Compound	Symmetry	Method	Result
CdIn4I6	P4/mnc	r²SCAN+rVV10	energy of formation -0.57 eV/atom
SrSbNO$_{2}$	No. 46	PBEsol	volume 13.2 Å³/atom
ThAgAsO	No. 129	r2SCAN	shear modulus 59.5 GPa; Young's modulus 153 GPa; Poisson ratio 0.28; density 9.75 g/cm³; hydrostatic bulk modulus 113 GPa; universal anisotropy index 0.34
Y$_{6}$BiO$_{12}$	No. 148	r2SCAN	electron density of states mass 7.0 m_e; effective density of conduction states at 300 K 4.7e+20 per cm³; distance to the next conduction band of its spin 2.16 eV; hole mass 4.3 m_e; hole density of states mass 4.1 m_e; effective density of valence states at 300 K 2.1e+20 per cm³